DFT results

At the r²SCAN+D3(BJ)-ATM level, an As atom occupying a S lattice site (AsS) (next to 2 Ac, 3 Na and 1 Y) in Na₂AcYS₄ (P2/m) (1/16 substitution) shows a theoretical largest gap near EF of 1.460 eV and a theoretical occupied-unoccupied gap of 0.200 eV.
According to HSE06, Ga substituting for Cd (site 2 of 3) in Cd3PI3 (Pm) (1 in 12) has a theoretical largest gap near EF of 1.178 eV, a theoretical occupied-unoccupied gap of 0.647 eV, a net μ_spin per cell of 1 Bohr magnetons and a maximum site-projected spin moment of 0.248 Bohr magnetons.